{"formula": "PtCOCl₂", "sg": "#84", "xc": "r²SCAN+rVV10 shifted to the HSE06 gap", "onset of direct absorption at 1 per μm [eV]": 3.45, "calculated onset above band gap [eV]": 0.63, "onset of direct absorption at 10 per μm [eV]": 3.89, "direct absorption at 589 nm [per μm]": 0.00, "efficiency of an ideal solar cell 0.5 μm thick by direct absorption [%]": 2.2}
{"formula": "CaMn4Si5O15", "sg": "P-1", "xc": "r²SCAN+U shifted to the HSE06 gap", "onset of direct absorption at 1 per μm [eV]": 5.42, "calculated onset above band gap [eV]": 1.07, "onset of direct absorption at 10 per μm [eV]": 6.96, "direct absorption at 589 nm [per μm]": 0.00, "efficiency of an ideal solar cell 0.5 μm thick by direct absorption [%]": 0.0}
{"formula": "CeGaO3", "sg": "Pnma", "xc": "r²SCAN+U shifted to the HSE06 gap", "onset of direct absorption at 1 per μm [eV]": 3.48, "calculated onset above band gap [eV]": 0.09, "onset of direct absorption at 10 per μm [eV]": 6.26, "direct absorption at 589 nm [per μm]": 0.00, "efficiency of an ideal solar cell 0.5 μm thick by direct absorption [%]": 1.2}
{"formula": "Lu₃Se₄O₁₂F", "sg": "#173", "xc": "r²SCAN shifted to the HSE06 gap", "onset of direct absorption at 1 per μm [eV]": 6.29, "calculated onset above band gap [eV]": 0.05, "onset of direct absorption at 10 per μm [eV]": 6.35, "direct absorption at 589 nm [per μm]": 0.00, "efficiency of an ideal solar cell 0.5 μm thick by direct absorption [%]": 0.0}
{"formula": "NaYP2S6", "sg": "P-1", "xc": "r²SCAN shifted to the HSE06 gap", "onset of direct absorption at 1 per μm [eV]": 3.75, "calculated onset above band gap [eV]": 0.18, "onset of direct absorption at 10 per μm [eV]": 4.19, "direct absorption at 589 nm [per μm]": 0.00, "efficiency of an ideal solar cell 0.5 μm thick by direct absorption [%]": 0.5}
{"formula": "Ba3TeO4Cl2", "sg": "Amm2", "xc": "r²SCAN shifted to the HSE06 gap", "onset of direct absorption at 1 per μm [eV]": 5.17, "calculated onset above band gap [eV]": 0.46, "onset of direct absorption at 10 per μm [eV]": 5.36, "direct absorption at 589 nm [per μm]": 0.00, "efficiency of an ideal solar cell 0.5 μm thick by direct absorption [%]": 0.0}
{"formula": "C10H8Cl2CuN2", "sg": "C2/c", "xc": "r²SCAN+rVV10 shifted to the HSE06 gap", "onset of direct absorption at 1 per μm [eV]": 3.72, "calculated onset above band gap [eV]": 0.55, "onset of direct absorption at 10 per μm [eV]": 4.25, "direct absorption at 589 nm [per μm]": 0.00, "efficiency of an ideal solar cell 0.5 μm thick by direct absorption [%]": 0.8}
{"formula": "C16H10ClNO2", "sg": "P-1", "xc": "r²SCAN+rVV10 shifted to the HSE06 gap", "onset of direct absorption at 1 per μm [eV]": 3.42, "calculated onset above band gap [eV]": 0.07, "onset of direct absorption at 10 per μm [eV]": 3.56, "direct absorption at 589 nm [per μm]": 0.00, "efficiency of an ideal solar cell 0.5 μm thick by direct absorption [%]": 1.6}
{"formula": "C₈H₆N₄OS", "sg": "#2", "xc": "r²SCAN+rVV10 shifted to the HSE06 gap", "onset of direct absorption at 1 per μm [eV]": 3.81, "calculated onset above band gap [eV]": 0.10, "onset of direct absorption at 10 per μm [eV]": 3.90, "direct absorption at 589 nm [per μm]": 0.00, "efficiency of an ideal solar cell 0.5 μm thick by direct absorption [%]": 0.2}
{"formula": "Tb(SeO3)Cl", "sg": "Pnma", "xc": "r²SCAN shifted to the HSE06 gap", "remark": "4f levels left out", "onset of direct absorption at 1 per μm [eV]": 6.12, "calculated onset above band gap [eV]": 0.08, "onset of direct absorption at 10 per μm [eV]": 6.14, "direct absorption at 589 nm [per μm]": 0.00, "efficiency of an ideal solar cell 0.5 μm thick by direct absorption [%]": 0.0}
{"formula": "C₁₄H₁₅NO₂", "sg": "#2", "xc": "r²SCAN+rVV10 shifted to the HSE06 gap", "onset of direct absorption at 1 per μm [eV]": 3.74, "calculated onset above band gap [eV]": 0.06, "onset of direct absorption at 10 per μm [eV]": 3.75, "direct absorption at 589 nm [per μm]": 0.00, "efficiency of an ideal solar cell 0.5 μm thick by direct absorption [%]": 0.4}
{"formula": "C₉H₁₁NO₃S", "sg": "#2", "xc": "r²SCAN+rVV10 shifted to the HSE06 gap", "onset of direct absorption at 1 per μm [eV]": 3.39, "calculated onset above band gap [eV]": 0.16, "onset of direct absorption at 10 per μm [eV]": 6.02, "direct absorption at 589 nm [per μm]": 0.00, "efficiency of an ideal solar cell 0.5 μm thick by direct absorption [%]": 1.2}
{"formula": "GaNaBr₃", "sg": "#11", "xc": "r²SCAN+rVV10 shifted to the HSE06 gap", "onset of direct absorption at 1 per μm [eV]": 4.21, "calculated onset above band gap [eV]": 0.01, "onset of direct absorption at 10 per μm [eV]": 4.40, "direct absorption at 589 nm [per μm]": 0.00, "efficiency of an ideal solar cell 0.5 μm thick by direct absorption [%]": 0.0}
{"formula": "CsLiBr2", "sg": "P4/nmm", "xc": "r²SCAN+rVV10 shifted to the HSE06 gap", "onset of direct absorption at 1 per μm [eV]": 5.87, "calculated onset above band gap [eV]": 0.34, "onset of direct absorption at 10 per μm [eV]": 6.51, "direct absorption at 589 nm [per μm]": 0.00, "efficiency of an ideal solar cell 0.5 μm thick by direct absorption [%]": 0.0}
{"formula": "Mn₃Tl₂Br₈", "sg": "#12", "xc": "r²SCAN+U+rVV10 shifted to the HSE06 gap", "onset of direct absorption at 1 per μm [eV]": 4.49, "calculated onset above band gap [eV]": 0.19, "onset of direct absorption at 10 per μm [eV]": 4.75, "direct absorption at 589 nm [per μm]": 0.00, "efficiency of an ideal solar cell 0.5 μm thick by direct absorption [%]": 0.0}
{"formula": "LaInAs₂O₈", "sg": "#82", "xc": "r²SCAN shifted to the HSE06 gap", "onset of direct absorption at 1 per μm [eV]": 3.88, "calculated onset above band gap [eV]": 0.12, "onset of direct absorption at 10 per μm [eV]": 5.25, "direct absorption at 589 nm [per μm]": 0.00, "efficiency of an ideal solar cell 0.5 μm thick by direct absorption [%]": 0.2}
{"formula": "AgNiF3", "sg": "Pnma", "xc": "r²SCAN+U shifted to the HSE06 gap", "onset of direct absorption at 1 per μm [eV]": 4.69, "calculated onset above band gap [eV]": 0.80, "onset of direct absorption at 10 per μm [eV]": 6.86, "direct absorption at 589 nm [per μm]": 0.00, "efficiency of an ideal solar cell 0.5 μm thick by direct absorption [%]": 0.0}
{"formula": "C₆H₁₀N₃O₆PZn", "sg": "#2", "xc": "r²SCAN+rVV10 shifted to the HSE06 gap", "onset of direct absorption at 1 per μm [eV]": 6.01, "calculated onset above band gap [eV]": 0.01, "onset of direct absorption at 10 per μm [eV]": 6.03, "direct absorption at 589 nm [per μm]": 0.00, "efficiency of an ideal solar cell 0.5 μm thick by direct absorption [%]": 0.0}
{"formula": "CoRbAsCl₆", "sg": "#5", "xc": "r²SCAN+U+rVV10 shifted to the HSE06 gap", "onset of direct absorption at 1 per μm [eV]": 3.73, "calculated onset above band gap [eV]": 0.00, "onset of direct absorption at 10 per μm [eV]": 4.74, "direct absorption at 589 nm [per μm]": 0.00, "efficiency of an ideal solar cell 0.5 μm thick by direct absorption [%]": 0.4}
{"formula": "ZnHg₂PbF₈", "sg": "#10", "xc": "r²SCAN shifted to the HSE06 gap", "onset of direct absorption at 1 per μm [eV]": 4.43, "calculated onset above band gap [eV]": 0.83, "onset of direct absorption at 10 per μm [eV]": 4.58, "direct absorption at 589 nm [per μm]": 0.00, "efficiency of an ideal solar cell 0.5 μm thick by direct absorption [%]": 0.0}
{"formula": "Tb₂SmNa₃S₆", "sg": "#12", "xc": "r²SCAN shifted to the HSE06 gap", "remark": "4f levels left out", "onset of direct absorption at 1 per μm [eV]": 3.89, "calculated onset above band gap [eV]": 0.74, "onset of direct absorption at 10 per μm [eV]": 3.95, "direct absorption at 589 nm [per μm]": 0.00, "efficiency of an ideal solar cell 0.5 μm thick by direct absorption [%]": 0.1}
{"formula": "C22H28N4O6", "sg": "P-1", "xc": "r²SCAN+rVV10 shifted to the HSE06 gap", "onset of direct absorption at 1 per μm [eV]": 4.70, "calculated onset above band gap [eV]": 0.22, "onset of direct absorption at 10 per μm [eV]": 4.95, "direct absorption at 589 nm [per μm]": 0.00, "efficiency of an ideal solar cell 0.5 μm thick by direct absorption [%]": 0.0}
{"formula": "ZnMg₃Cl₈", "sg": "#166", "xc": "r²SCAN+rVV10 shifted to the HSE06 gap", "onset of direct absorption at 1 per μm [eV]": 6.17, "calculated onset above band gap [eV]": 0.25, "onset of direct absorption at 10 per μm [eV]": 7.43, "direct absorption at 589 nm [per μm]": 0.00, "efficiency of an ideal solar cell 0.5 μm thick by direct absorption [%]": 0.0}
{"formula": "C₁₆H₃₀N₄O₂S₂", "sg": "#2", "xc": "r²SCAN+rVV10 shifted to the HSE06 gap", "onset of direct absorption at 1 per μm [eV]": 3.92, "calculated onset above band gap [eV]": 0.09, "onset of direct absorption at 10 per μm [eV]": 4.06, "direct absorption at 589 nm [per μm]": 0.00, "efficiency of an ideal solar cell 0.5 μm thick by direct absorption [%]": 0.1}
{"formula": "BaFe₂P₂O₈", "sg": "#152", "xc": "r²SCAN+U shifted to the HSE06 gap", "onset of direct absorption at 1 per μm [eV]": 4.11, "calculated onset above band gap [eV]": 0.50, "onset of direct absorption at 10 per μm [eV]": 6.47, "direct absorption at 589 nm [per μm]": 0.00, "efficiency of an ideal solar cell 0.5 μm thick by direct absorption [%]": 0.1}
{"formula": "Zn₂SrCs₃F₉", "sg": "#164", "xc": "r²SCAN shifted to the HSE06 gap", "onset of direct absorption at 1 per μm [eV]": 7.82, "calculated onset above band gap [eV]": 0.53, "onset of direct absorption at 10 per μm [eV]": 8.56, "direct absorption at 589 nm [per μm]": 0.00, "efficiency of an ideal solar cell 0.5 μm thick by direct absorption [%]": 0.0}
{"formula": "CeLi₃Se₃", "sg": "#148", "xc": "r²SCAN shifted to the HSE06 gap", "onset of direct absorption at 1 per μm [eV]": 4.28, "calculated onset above band gap [eV]": 0.81, "onset of direct absorption at 10 per μm [eV]": 5.47, "direct absorption at 589 nm [per μm]": 0.00, "efficiency of an ideal solar cell 0.5 μm thick by direct absorption [%]": 0.1}
{"formula": "InTlF₆", "sg": "#163", "xc": "r²SCAN shifted to the HSE06 gap", "onset of direct absorption at 1 per μm [eV]": 5.14, "calculated onset above band gap [eV]": 0.47, "onset of direct absorption at 10 per μm [eV]": 5.80, "direct absorption at 589 nm [per μm]": 0.00, "efficiency of an ideal solar cell 0.5 μm thick by direct absorption [%]": 0.0}
{"formula": "NbO₅P", "sg": "#62", "xc": "r²SCAN shifted to the HSE06 gap", "onset of direct absorption at 1 per μm [eV]": 4.96, "calculated onset above band gap [eV]": 0.11, "onset of direct absorption at 10 per μm [eV]": 5.29, "direct absorption at 589 nm [per μm]": 0.00, "efficiency of an ideal solar cell 0.5 μm thick by direct absorption [%]": 0.0}
{"formula": "C6H10N2Na2O10S2Zn", "sg": "P21/c", "xc": "r²SCAN+rVV10 shifted to the HSE06 gap", "onset of direct absorption at 1 per μm [eV]": 6.46, "calculated onset above band gap [eV]": 0.30, "onset of direct absorption at 10 per μm [eV]": 7.50, "direct absorption at 589 nm [per μm]": 0.00, "efficiency of an ideal solar cell 0.5 μm thick by direct absorption [%]": 0.0}
{"formula": "Mg₂TiO₅B", "sg": "#55", "xc": "r²SCAN+U shifted to the HSE06 gap", "onset of direct absorption at 1 per μm [eV]": 3.71, "calculated onset above band gap [eV]": 0.93, "onset of direct absorption at 10 per μm [eV]": 4.75, "direct absorption at 589 nm [per μm]": 0.00, "efficiency of an ideal solar cell 0.5 μm thick by direct absorption [%]": 1.3}
{"formula": "Ca₃Na₂Cl₈", "sg": "#12", "xc": "r²SCAN+rVV10 shifted to the HSE06 gap", "onset of direct absorption at 1 per μm [eV]": 6.97, "calculated onset above band gap [eV]": 0.11, "onset of direct absorption at 10 per μm [eV]": 7.26, "direct absorption at 589 nm [per μm]": 0.00, "efficiency of an ideal solar cell 0.5 μm thick by direct absorption [%]": 0.0}